Computed values

PBE+D3 run on rhenium(III) chloride (R-3m, rhombohedral) finished: volume of the conventional unit cell (hexagonal axes) = 1860 Å³, number of atoms in the cell = 72
MS1 run on Ni3Sb (P63/mmc, hexagonal) finished: unit cell volume = 99.21 Å³, number of formula units Z = 2, volume per atom = 12.40 Å³
PBE run on Y2H3 (R-3m, rhombohedral) finished: cell volume V (hexagonal axes, 30 atoms) = 422.4 Å³
optPBE-vdW run on Sr4Rb3KAs4 (I4mm, tetragonal) finished: volume of the unit cell = 948.3 Å³, number of formula units Z = 2
LDA run on ordered CdS0.2Se0.8 (I-4m2, tetragonal) finished: conventional cell volume = 537.8 Å³, number of atoms in the cell = 20
r2SCAN+rVV10 run on tungsten disulphide (P-3m1, trigonal) finished: volume of the unit cell (Z = 1) = 54.26 Å³
PET-OMat-S (machine-learned potential) run on ZnLi4Hf (F-43m, cubic) finished: unit-cell volume (Z = 4) = 386.7 Å³
vdW-DF-cx run on Al3Pt2 (P-3m1, trigonal) finished: cell volume (5 atoms) = 79.90 Å³
HISS run on Tl2AgRhH6 (P-3m1) finished: unit cell volume (Z = 1) = 143.4 Å³, volume per atom = 14.34 Å³
Stillinger-Weber (force field) run on zinc-blende ZnSe (F-43m) finished: conventional cell volume = 182.2 Å³, number of atoms in the cell = 8
r2SCAN run on CuScSb (P3m1, trigonal) finished: volume of the unit cell = 175.0 Å³, number of atoms in the cell = 9
PET-OMAD-S (machine-learned potential) run on SrLaCu2Ga12 (I4/mmm) finished: volume of the unit cell (Z = 2) = 589.5 Å³, volume per atom = 18.42 Å³
PBE+U run on VGdO3 (P21/c, monoclinic) finished: volume of the conventional unit cell = 239.2 Å³, number of atoms in the cell = 20
PET-MAD-S 1.6 (machine-learned potential) run on Ca2NF (P-3m1) finished: conventional cell volume (Z = 1) = 62.29 Å³
PBE run on TaVC2 (P4/mmm) finished: unit cell volume = 41.25 Å³, number of atoms in the cell = 4, volume per atom = 10.31 Å³
PBEsol run on NiCuSrAs2 (I-4m2, tetragonal) finished: unit-cell volume = 176.4 Å³, number of atoms in the cell = 10
TM run on GaCu2Ti (Fm-3m, cubic) finished: cell volume V (Z = 4) = 210.0 Å³
r2SCAN run on La4CaSb4Te (I4/mmm, tetragonal) finished: unit-cell volume = 698.8 Å³, number of formula units Z = 2
r2SCAN+D4 run on AuBiO2 (C2/m) finished: cell volume V (Z = 4) = 285.7 Å³, volume per atom = 17.85 Å³
PET-OMat-S (machine-learned potential) run on W3Mo4 (R3m) finished: cell volume (hexagonal axes, Z = 3) = 344.8 Å³, volume per atom = 16.42 Å³
r2SCAN+rVV10 run on TiMgLuH7 (P-1, triclinic) finished: volume of the conventional unit cell (Z = 16) = 1309 Å³
LDA run on ordered In0.25Ga0.25Al0.5Sb0.25As0.75 (Pm, monoclinic) finished: unit-cell volume (8 atoms) = 200.1 Å³, volume per atom = 25.01 Å³
vdW-DF-cx run on In2SeS (P3m1, trigonal) finished: unit cell volume = 127.9 Å³, number of formula units Z = 1
Stillinger-Weber (force field) run on CdHg4Se3S2 (P1) finished: unit cell volume = 268.0 Å³, number of atoms in the cell = 10, volume per atom = 26.80 Å³
PBEsol run on ordered Zr0.5Ti0.5O2 (I-4m2, tetragonal) finished: volume of the conventional unit cell (12 atoms) = 153.3 Å³
PBEsol run on B2SbP (P-4m2, tetragonal) finished: cell volume (Z = 1) = 57.95 Å³, volume per atom = 14.49 Å³
r2SCAN+rVV10 run on La4IrTe2S (P2/m) finished: unit cell volume = 241.2 Å³, number of formula units Z = 1, volume per atom = 30.15 Å³
r2SCAN run on AlNbOs2 (Fm-3m, cubic) finished: cell volume V (16 atoms) = 237.6 Å³, volume per atom = 14.85 Å³
r2SCAN+rVV10 run on WTiS2Te2 (P3m1, trigonal) finished: volume of the unit cell (Z = 1) = 135.0 Å³, volume per atom = 22.49 Å³
r2SCAN run on Zn5Mg2Se2Te5 (R3m, rhombohedral) finished: cell volume (hexagonal axes) = 1178 Å³, number of formula units Z = 3
PBEsol run on Zn2Al2Au2Sc3 (Cm, monoclinic) finished: volume of the unit cell = 315.7 Å³, number of formula units Z = 2
HSE06+D3 run on BiClF8 (P-1, triclinic) finished: unit cell volume = 317.2 Å³, number of formula units Z = 2